With r2SCAN, we obtain for CrCuGa2 (space group P4/mmm) a ratio of absorption cross-section to particle volume for a small sphere suspended in water at wavelengths of 400 to 700 nm of 11 μm²/μm³ and a ratio of absorption cross-section to particle volume for a small sphere suspended in water at wavelengths of 700 to 1350 nm of 4.4 μm²/μm³. With r2SCAN, we obtain for Ti2RhIr5 (space group Amm2) a ratio of absorption cross-section to particle volume for a small sphere suspended in water at wavelengths of 400 to 700 nm of 6.0 μm²/μm³ and a ratio of absorption cross-section to particle volume for a small sphere suspended in water at wavelengths of 700 to 1350 nm of 3.4 μm²/μm³. With r2SCAN, we obtain for Y4AsSe3 (space group Cmmm) a ratio of absorption cross-section to particle volume for a small sphere suspended in water at wavelengths of 400 to 700 nm of 29 μm²/μm³ and a ratio of absorption cross-section to particle volume for a small sphere suspended in water at wavelengths of 700 to 1350 nm of 15 μm²/μm³. Calculations on TiNi6Ge (space group P4/mmm) with r2SCAN yield a ratio of absorption cross-section to particle volume for a small sphere suspended in water at wavelengths of 400 to 700 nm of 12 μm²/μm³ and a ratio of absorption cross-section to particle volume for a small sphere suspended in water at wavelengths of 700 to 1350 nm of 2.1 μm²/μm³. With r2SCAN, we obtain for MgCu3Si2 (space group Immm) a ratio of absorption cross-section to particle volume for a small sphere suspended in water at wavelengths of 400 to 700 nm of 16 μm²/μm³ and a ratio of absorption cross-section to particle volume for a small sphere suspended in water at wavelengths of 700 to 1350 nm of 5.1 μm²/μm³. With r2SCAN, we obtain for BaSrAuZn (space group F-43m) a ratio of absorption cross-section to particle volume for a small sphere suspended in water at wavelengths of 400 to 700 nm of 44 μm²/μm³ and a ratio of absorption cross-section to particle volume for a small sphere suspended in water at wavelengths of 700 to 1350 nm of 8.5 μm²/μm³. Calculations on TiPdZn (space group P63/mmc) with r2SCAN yield a ratio of absorption cross-section to particle volume for a small sphere suspended in water at wavelengths of 400 to 700 nm of 17 μm²/μm³ and a ratio of absorption cross-section to particle volume for a small sphere suspended in water at wavelengths of 700 to 1350 nm of 4.2 μm²/μm³. Calculations on SrZnAs2 (space group Pnma) with r2SCAN yield a ratio of absorption cross-section to particle volume for a small sphere suspended in water at wavelengths of 400 to 700 nm of 6.3 μm²/μm³ and a ratio of absorption cross-section to particle volume for a small sphere suspended in water at wavelengths of 700 to 1350 nm of 2.7 μm²/μm³. With r2SCAN, we obtain for Pd5AgSb (space group P4/mmm) a ratio of absorption cross-section to particle volume for a small sphere suspended in water at wavelengths of 400 to 700 nm of 19 μm²/μm³ and a ratio of absorption cross-section to particle volume for a small sphere suspended in water at wavelengths of 700 to 1350 nm of 5.5 μm²/μm³. With r2SCAN, we obtain for SrRhIrSi2 (space group I-4m2) a ratio of absorption cross-section to particle volume for a small sphere suspended in water at wavelengths of 400 to 700 nm of 18 μm²/μm³ and a ratio of absorption cross-section to particle volume for a small sphere suspended in water at wavelengths of 700 to 1350 nm of 7.0 μm²/μm³. Calculations on Ca2Zn5Si3 (space group P-4m2) with r2SCAN yield a ratio of absorption cross-section to particle volume for a small sphere suspended in water at wavelengths of 400 to 700 nm of 12 μm²/μm³ and a ratio of absorption cross-section to particle volume for a small sphere suspended in water at wavelengths of 700 to 1350 nm of 4.5 μm²/μm³. With r2SCAN+rVV10, we obtain for Ca2LaCBi (space group P4/mmm) a ratio of absorption cross-section to particle volume for a small sphere suspended in water at wavelengths of 400 to 700 nm of 9.1 μm²/μm³ and a ratio of absorption cross-section to particle volume for a small sphere suspended in water at wavelengths of 700 to 1350 nm of 5.2 μm²/μm³.